Simulation summary

PBEsol gives As1 Bi2 In6 Ti15 (Fmmm, No. 69) a density of states within about 0.4 eV of the Fermi energy of 0.916 states/eV per atom.
PBEsol predicts that Nb_Ta in Mn1 Pd6 Ta1 (P4/mmm, No. 123) (1 out of 4) has a density of states within about 0.4 eV of the Fermi energy of 0.434 states/eV per atom, a spin polarization around the Fermi energy of 24.75 %, a total spin magnetic moment of the cell of 18.07 μB and a largest single-site spin moment (m_max) of 4.061 μB.